At the DFT (r2SCAN) level, orthorhombic Ca2GaSi3 (Fmmm, #69) shows an optical dielectric constant (real part, 633 nm) of -2.3 and an imaginary relative permittivity (2nk) at 633 nm of 5.5. According to DFT (r2SCAN), tetragonal CaMgY2 (P4/mmm, #123) has an optical dielectric constant (real part, 633 nm) of -6.6 and an imaginary relative permittivity (2nk) at 633 nm of 13. At the DFT (r2SCAN) level, orthorhombic Au3BiCa (Cmcm, #63) shows an optical dielectric constant (real part, 633 nm) of -7.2 and an imaginary relative permittivity (2nk) at 633 nm of 16. At the r2SCAN+rVV10 level, tetragonal Bi2NY4 (I4/mmm, #139) shows an optical dielectric constant (real part, 633 nm) of 2.6 and an imaginary relative permittivity (2nk) at 633 nm of 5.6. According to DFT (r2SCAN), orthorhombic Hf5Ir6Zn (Immm, #71) has an optical dielectric constant (real part, 633 nm) of 5.9 and an imaginary relative permittivity (2nk) at 633 nm of 20. According to DFT (r2SCAN), orthorhombic Au2La3Zn9 (Immm, #71) has an optical dielectric constant (real part, 633 nm) of -9.8 and an imaginary relative permittivity (2nk) at 633 nm of 21. According to DFT (r2SCAN), Pd2CuP (Pnma) has an optical dielectric constant (real part, 633 nm) of -2.2 and an imaginary relative permittivity (2nk) at 633 nm of 14. At the DFT (r2SCAN) level, tetragonal Ni4TaZn3 (P4/mmm, #123) shows an optical dielectric constant (real part, 633 nm) of -7.2 and an imaginary relative permittivity (2nk) at 633 nm of 17. According to DFT (r2SCAN), tetragonal Al3LiNi4 (P4/mmm, #123) has an optical dielectric constant (real part, 633 nm) of -5.1 and an imaginary relative permittivity (2nk) at 633 nm of 11. At the r2SCAN+rVV10 level, Y4GePTe2 (P2/m) shows an optical dielectric constant (real part, 633 nm) of 7.3 and an imaginary relative permittivity (2nk) at 633 nm of 9.2. At the DFT (r2SCAN) level, Pt3AuZn2 (P4/mmm) shows an optical dielectric constant (real part, 633 nm) of -6.9 and an imaginary relative permittivity (2nk) at 633 nm of 20. At the DFT (r2SCAN) level, Sr2MgRh2 (Immm) shows an optical dielectric constant (real part, 633 nm) of -1.1 and an imaginary relative permittivity (2nk) at 633 nm of 15.